Crystal  Symmetry  Functional  ΔH<sub>mix</sub> relative to AgPbTeF (P4/nmm) and LiPbTeF (P4/nmm) [meV atom⁻¹]
LiAg<sub>3</sub>Pb<sub>4</sub>Te<sub>4</sub>F<sub>4</sub>  I-42m, #121  PBEsol  -3.720